Calculated properties

HSE06+D3 predicts that CrW7S16 [P-6m2] has an enthalpy of formation of -0.85 eV atom⁻¹.
DFT (r2SCAN) predicts that Ba2Sn8Bi [P-1] has a plasma energy of 3.28 eV, a Fermi-surface rms average of v_F of 5.55 ×10⁵ m/s, a ρλ of 27.7 ×10⁻¹⁶ Ω m², a minimum plasma energy ħω_p of 2.73 eV, an ω_p,max of 3.98 eV and a ρλ along the most favorable axis of 20.1 ×10⁻¹⁶ Ω m².
v2-sregTM gives ordered Cd0.8Zn0.2Se [I-4] ((001) in-plane biaxial strain of -3.6%) a calculated E_g (direct) of 0.912 eV.
r2SCAN + spin-orbit coupling predicts that electrons in KAlAs2O7 [P-1] has a S (900 K, doping 1e+18 cm⁻³) of -551 uV/K, a S (900 K, doping 1e+19 cm⁻³) of -354 uV/K and a S (900 K, doping 1e+20 cm⁻³) of -170 uV/K.
r2SCAN+rVV10 with HSE06 band edges predicts that a rhombohedral GeTe (11-20)/tetragonal CuGaS2 (110) junction, lattice match 2 has a hole barrier from GeTe into CuGaS2 of 0.803 eV and an electron barrier from CuGaS2 into GeTe of -0.675 eV.
vdW-DF-cx predicts that Hg3SeTe2 [P3m1] (in the Cd3SeTe2 lattice) has a calculated energy gap of 0.00 eV.
r2SCAN+rVV10 gives fcc Cu (111)/3R-CuCrO2 (1-102) a minimum atom–atom distance between film and substrate of 2.01 Å and an interfacial dipole shift of 0.775 eV.
DFT (r2SCAN) gives Ag2Ga5Al4 [C2/m] a width of the photon-energy range with hyperbolic dispersion of 0.00 eV and a mean interband ε″ (800–2500 nm) of 103.